- Al3In3P2Bi3Sb [Pmm2]: LDA (remark: doubtful: it includes the strain energy of another functional's geometry) formation energy -0.06 eV/atom
- NbZnGa [Amm2]: r²SCAN plasma frequency 2.72 eV, rms Fermi velocity 4.30 ×10⁵ m/s, resistivity times mean free path 30.0 ×10⁻¹⁶ Ω m², lowest plasma frequency 2.44 eV, highest plasma frequency 3.21 eV, resistivity times mean free path along best axis 23.5 ×10⁻¹⁶ Ω m²
- RbHfAsSe [No. 59]: r²SCAN magnetic moment 0.00 μB/atom
- LaAgAuSi2 [I-4m2]: r²SCAN electrons per atom (filled shells, La 5d) 2.3, band centre from the Fermi level (filled shells, La 5d) -2.81 eV, electrons per atom (filled shells, La 4f) 0.2, band centre from the Fermi level (filled shells, La 4f) -2.02 eV, electrons per atom (filled shells, Ag 4d) 9.7, band centre from the Fermi level (filled shells, Ag 4d) -5.58 eV
- Mg4Ag3Ge [R-3m], (11-20) surface, 11.6 Å film: PBEsol work function 4.00 eV
- NiCu14Au [Amm2]: r²SCAN resistivity times mean free path along worst axis 11.0 ×10⁻¹⁶ Ω m²
- Y2FeAgC [P4/mmm]: r²SCAN plasma frequency 2.81 eV, rms Fermi velocity 3.87 ×10⁵ m/s, resistivity times mean free path 25.7 ×10⁻¹⁶ Ω m², lowest plasma frequency 2.76 eV, highest plasma frequency 2.91 eV, resistivity times mean free path along best axis 25.5 ×10⁻¹⁶ Ω m²
- K3Ta(O2)4 [No. 121], hole-type charge carriers: r²SCAN+SOC (remark: The holes are so heavy that they may hop rather than move in bands, which the calculation assumes) Seebeck coefficient at 300 K (doping 1e+18 per cm³) 736 μV/K, Seebeck coefficient at 300 K (doping 1e+19 per cm³) 537 μV/K, Seebeck coefficient at 300 K (doping 1e+20 per cm³) 340 μV/K, Seebeck coefficient at 300 K (doping 1e+21 per cm³) 150 μV/K
- Tl2CrPu3O12 (thallium chromium plutonium oxide) [No. 12]: HSE06 calculated band gap 1.90 eV
- Hg2CdTeSe2 [No. 36]: HSE06+SOC undoped Seebeck coefficient with scattering by density of states (300 K) -458 μV/K, undoped Seebeck coefficient with scattering by density of states (600 K) -208 μV/K, undoped Seebeck coefficient with scattering by density of states (900 K) -136 μV/K
- intermetallic Ta4FeAl [No. 124]: r²SCAN (remark: metallic, and in good metals electrons carry most of the heat) bulk over shear modulus 1.83, longitudinal sound speed 4.98 km/s, transverse sound speed 2.80 km/s, mean sound speed 3.12 km/s, Debye temperature 364 K, minimum lattice thermal conductivity 0.91 W/(m K)
- Rh2WO6 (rhodium tungsten oxide) [No. 136], (211) facet: r²SCAN surface energy 1.57 J/m2